First-principles data

Crystal, Space group, Case, Functional, Thermopower at room temperature for electron doping of 10²⁰ cm⁻³ within the constant scattering time approximation [μV K⁻¹], CRTA Seebeck coefficient α at a p-type carrier density of 10²⁰ cm⁻³ and 300 K [μV K⁻¹]
Na₂PdH₆ (sodium palladium hydride), "Fm-3m, no. 225", "temperature: 300, doping: 20", a constant relaxation time in r2SCAN with spin-orbit coupling, -115, 370